Computed values

When V₂SrAs₂ (I4/mmm, tetragonal) is calculated with r²SCAN, the magnetic moment per atom is 0.00 Bohr magnetons per atom.

When Cr₃Mn₂O₁₂ (P2₁/c, monoclinic) is calculated with r2SCAN+U, the magnetic moment per atom is 0.00 Bohr magnetons per atom.